crystal & symmetry & theory & result \\
\hline
orthorhombic CoIr$_3$ & Cmmm & r²SCAN & minimum cobalt–iridium bond distance d$_{min}$ 2.68 Å; minimum Ir–Ir interatomic distance 2.68 Å \\
NaFeBr3 & Ama2 & r2SCAN+U+rVV10 & minimum iron–bromine bond distance d$_{min}$ 2.41 Å; minimum sodium–bromine bond distance d$_{min}$ 2.87 Å \\
rhombohedral F$_6$HfZn & R$\bar{3}$ & r²SCAN & minimum hafnium–fluorine bond distance d$_{min}$ 2.00 Å; minimum zinc–fluorine bond distance d$_{min}$ 2.02 Å \\
orthorhombic AuO$_3$Y & Pbcm & r²SCAN & minimum gold–oxygen bond distance d$_{min}$ 1.98 Å; minimum yttrium–oxygen bond distance d$_{min}$ 2.29 Å \\
NaAlH4 & I41/a & r²SCAN & minimum aluminum–hydrogen bond distance d$_{min}$ 1.63 Å; minimum sodium–hydrogen bond distance d$_{min}$ 2.38 Å \\
monoclinic F$_6$Na$_2$NiPb & C2/m & r2SCAN+U & minimum nickel–fluorine bond distance d$_{min}$ 1.99 Å; minimum sodium–fluorine bond distance d$_{min}$ 2.27 Å; minimum lead–fluorine bond distance d$_{min}$ 2.41 Å \\
orthorhombic CeCoKSe$_3$ & Cmcm & r2SCAN+rVV10 & minimum cobalt–selenium bond distance d$_{min}$ 2.40 Å; minimum cerium–selenium bond distance d$_{min}$ 2.91 Å; minimum potassium–selenium bond distance d$_{min}$ 3.28 Å \\
cubic Co$_2$Mg$_3$Ti & Fd$\bar{3}$m & r²SCAN & minimum titanium–cobalt bond distance d$_{min}$ 2.49 Å; minimum magnesium–cobalt bond distance d$_{min}$ 2.78 Å \\